First-principles data

DFT-r2SCAN run on K2Os(OH)6 (P-1) finished: unit-cell volume = 150.2 Å³, number of atoms in the cell = 15
DFT-r2SCAN run on Rb (Im-3m) finished: conventional cell volume = 189.3 Å³, number of atoms in the cell = 2
rev-vdW-DF2 run on Hf2ZrSe4Te2 (P3m1, no. 156) finished: unit cell volume (9 atoms) = 238.1 Å³
LDA+U run on ZnAl2Se4 (P-42m, no. 111) finished: unit cell volume = 157.7 Å³, number of atoms in the cell = 7
EAM (force field) run on TaMoCo6 (P-6m2, no. 187) finished: unit cell volume (Z = 1) = 96.96 Å³
DFT-r2SCAN run on Sr2Nb2O7 (Ima2, no. 46) finished: unit cell volume = 611.2 Å³, number of atoms in the cell = 44
PET-OMAD-S (machine-learned potential) run on SbTe2Se3 (Pm) finished: volume of the conventional unit cell = 158.7 Å³, number of atoms in the cell = 6, volume per atom = 26.45 Å³
DFT-r2SCAN run on Ni2GaSi3 (P-4m2, no. 115) finished: cell volume (Z = 1) = 79.80 Å³, volume per atom = 13.30 Å³
DFT-PBEsol run on anti-CdCl2-type Y2C finished: conventional cell volume (hexagonal axes) = 200.3 Å³, number of formula units Z = 3
HSEsol run on HgCd16Zn7Se16S8 (Pm, no. 6) finished: unit cell volume (Z = 1) = 1200 Å³, volume per atom = 24.99 Å³
DFT-r2SCAN run on SrBi2Se6 (P-31m, no. 162) finished: cell volume = 285.7 Å³, number of formula units Z = 1
optB88-vdW run on NbW2B6 (R-3m) finished: unit cell volume (hexagonal axes, 27 atoms) = 245.1 Å³
DFT-r2SCAN run on SrAg4Si2 (Cmmm, no. 65) finished: volume of the unit cell (14 atoms) = 271.5 Å³, volume per atom = 19.39 Å³
DFT-PBEsol run on Sn7S2Se2Te3 (R-3m) finished: unit cell volume (hexagonal axes, 42 atoms) = 1150 Å³
DFT-PBEsol run on wurtzite GaP finished: volume of the unit cell (Z = 2) = 80.33 Å³
SCAN run on Hg3ZnS2Te2 (P3m1, no. 156) finished: volume of the conventional unit cell (8 atoms) = 226.9 Å³
DFT-r2SCAN run on AgCuMgSnTe4 (I-4) finished: cell volume (16 atoms) = 507.8 Å³
MACE-MPA-0 (machine-learned potential) run on Y6NbS12 (R-3, no. 148) finished: cell volume V (hexagonal axes, 57 atoms) = 1342 Å³
rev-vdW-DF2 run on AlSbSiSe (P3m1, no. 156) finished: unit cell volume = 109.1 Å³, number of formula units Z = 1, volume per atom = 27.28 Å³
DFT-r2SCAN run on NbW (Cmme, no. 67) finished: conventional cell volume (Z = 4) = 134.6 Å³
DFT-PBE run on WAu (Pm-3m, no. 221) finished: conventional cell volume (2 atoms) = 33.75 Å³
DFT-r2SCAN run on Sr2Au3As (Imm2, no. 44) finished: unit cell volume (Z = 2) = 301.1 Å³
r²SCAN+U run on TlMn(SO4)2 (P-1, no. 2) finished: unit-cell volume = 167.5 Å³, number of formula units Z = 1
r²SCAN+rVV10 run on OsPt3Sb3As3Te2 (R3, no. 146) finished: cell volume V (hexagonal axes) = 753.5 Å³, number of atoms in the cell = 36